Computed values

Task: estimate the HSE result for ordered Sn0.375Ge0.25Si0.375 in #156.
Answer: unit cell volume (8 atoms) 207.7 Å³

Task: estimate the GGA-PBEsol result for Ag2 Cu1 O1 in #12.
Answer: unit cell volume 213.4 Å³, number of formula units Z 4 and volume per atom 13.34 Å³

Task: estimate the GGA-PBEsol result for CoHf2 in Fm-3m.
Answer: cell volume V (12 atoms) 228.0 Å³

Task: estimate the r²SCAN result for Cu1 In1 Ni1 Rh1 in #216.
Answer: unit cell volume 221.7 Å³ and number of formula units Z 4

Task: estimate the PET-OMat-S (machine-learned potential) result for In2 Ni1 Pd1 in #123.
Answer: volume of the conventional unit cell (4 atoms) 67.80 Å³

Task: estimate the rev-vdW-DF2 result for C2 Si1 Ta1 in #25.
Answer: unit-cell volume (4 atoms) 46.58 Å³

Task: estimate the r2SCAN+U result for Gd1 Mo1 O6 Ti1 in #11.
Answer: conventional cell volume (Z = 4) 426.6 Å³

Task: estimate the r2SCAN+U+rVV10 result for Cl1 Fe1 H1 O1 in #36.
Answer: unit cell volume 207.2 Å³ and number of atoms in the cell 16

Q: What does MACE-MPA-0+D3(BJ) (machine-learned potential) give for C4H8N12O6 in #14 (remark: doubtful: it relaxed to a cell whose proportions differ from the given one's by over 8%)?
A: The unit cell volume is 638.3 Å³ and the number of atoms in the cell is 60.

Task: estimate the r²SCAN result for Li2 Mg1 O2 in #164.
Answer: cell volume V (Z = 1) 42.10 Å³

Q: What does r²SCAN give for Ag2 Be1 Se1 Sn1 Te3 in #1?
A: The cell volume (Z = 1) is 230.5 Å³ and the volume per atom is 28.81 Å³.

Task: estimate the r²SCAN result for LaYPd4Ga2 in P-6m2.
Answer: volume of the unit cell (Z = 1) 156.6 Å³